compound & symmetry & theory & remark & result \\
\hline
rock-salt CsCl & Fm-3m & DFT-PBE & - & unit cell volume 354.3 Å³; number of formula units Z 4; volume per atom 44.28 Å³ \\
Cd$_2$MnO$_3$ & Immm, #71 & PBE+U & - & volume of the unit cell (Z = 2) 155.3 Å³ \\
Ba$_2$SrMg$_2$P$_4$ & C2/m, #12 & DFT (r2SCAN) & - & conventional cell volume 476.6 Å³; number of atoms in the cell 18 \\
Cu$_3$AuZn & C2/c, #15 & PET-OMat-S (machine-learned potential) & - & unit cell volume (Z = 4) 271.4 Å³; volume per atom 13.57 Å³ \\
CsRbZn$_2$Bi$_2$ & P4mm, #99 & PET-MAD-S 1.6 (machine-learned potential) & - & volume of the conventional unit cell 209.1 Å³; number of formula units Z 1 \\
NaLi3Se2 & P-4m2 & MACE-MPA-0 (machine-learned potential) & - & cell volume (6 atoms) 123.7 Å³ \\
Zr3TiN4 & Pm-3m & DFT (LDA) & - & conventional cell volume (8 atoms) 88.52 Å³ \\
CoAgCu & P3m1, #156 & DFT-PBE & - & conventional cell volume (3 atoms) 41.12 Å³ \\
La8As3NS3 & R-3m & PET-OMat-S (machine-learned potential) & - & cell volume V (hexagonal axes) 1271 Å³; number of formula units Z 3 \\
Lu$_2$ScInN$_4$ & I$\bar{4}$m2, #119 & DFT-PBEsol & - & unit cell volume (16 atoms) 201.0 Å³; volume per atom 12.56 Å³ \\
HgCdS$_2$ & Cm, #8 & hybrid DFT (HSE06) & - & unit cell volume (16 atoms) 411.6 Å³ \\
RuSe2 & Pa-3 & DFT (r2SCAN) & - & conventional cell volume 212.9 Å³; number of formula units Z 4 \\
TlNiInI$_6$ & P312, #149 & r2SCAN+U & - & volume of the conventional unit cell (Z = 1) 362.8 Å³ \\
Cu$_2$GeMoO$_6$ & P2$_1$/m, #11 & DFT (r2SCAN) & - & conventional cell volume 284.8 Å³; number of atoms in the cell 20 \\
sellaite (MgF$_2$) & - & DFT (LDA) & - & unit cell volume (6 atoms) 64.27 Å³ \\
isoferroplatinum (FePt$_3$) & - & WC & not the ground state & cell volume V 57.78 Å³; number of atoms in the cell 4 \\
Sr$_2$BeP$_2$ & Ibam, #72 & LAK & - & unit-cell volume 471.2 Å³; number of formula units Z 4 \\
CsInW$_2$O$_8$ & P$\bar{3}$, #147 & DFT (r2SCAN) & - & volume of the unit cell (12 atoms) 238.6 Å³ \\
Mg$_2$Si$_2$P$_2$SbAs & P1, #1 & rMS-RPBEl & - & volume of the unit cell 192.2 Å³; number of atoms in the cell 8 \\
Ba$_2$(BO$_3$)(NO$_3$) & P2$_1$/m, #11 & DFT (r2SCAN) & - & cell volume V 330.2 Å³; number of atoms in the cell 20; volume per atom 16.51 Å³ \\
Au$_2$Sn & P4/nmm, #129 & DFT (LDA) & - & unit cell volume (6 atoms) 117.4 Å³ \\
HgBa2CuO4 & P4/mmm & PBE+D3 & - & unit cell volume 151.8 Å³; number of atoms in the cell 8 \\
LiAuP$_2$ & C2/m, #12 & PET-OMat-S (machine-learned potential) & - & cell volume V (8 atoms) 157.6 Å³; volume per atom 19.70 Å³ \\
Mg$_2$Cd$_2$Hg$_2$TeS$_5$ & C2, #5 & DFT-PBEsol & - & unit cell volume 615.0 Å³; number of formula units Z 2; volume per atom 25.62 Å³ \\
Zr2NiGeSi & C2/m & DFT (r2SCAN) & - & conventional cell volume 327.7 Å³; number of atoms in the cell 20 \\
L21 Ru$_2$MnGa & - & SevenNet-l3i5 (machine-learned potential) & not the ground state & unit cell volume 216.4 Å³; number of atoms in the cell 16; volume per atom 13.53 Å³ \\
ZrGa$_2$Al & P4/mmm, #123 & DFT (r2SCAN) & - & unit cell volume (Z = 1) 67.91 Å³ \\
MgV4AlC2 & P-6m2 & DFT-PBEsol & - & cell volume (8 atoms) 98.73 Å³; volume per atom 12.34 Å³ \\
SrAl6HfO12 & C2 & DFT-PBE & - & conventional cell volume 508.9 Å³; number of atoms in the cell 40 \\
W$_2$AlC & P6$_3$/mmc, #194 & DFT-PBEsol & - & unit cell volume 104.5 Å³; number of atoms in the cell 8 \\
Sb$_4$GaNAs$_4$ & I$\bar{4}$, #82 & DFT (r2SCAN) & - & cell volume V (20 atoms) 494.6 Å³; volume per atom 24.73 Å³ \\
Zr$_2$Cu$_3$AgSn$_4$ & C222, #21 & PET-OMAD-S (machine-learned potential) & - & cell volume (Z = 2) 382.0 Å³ \\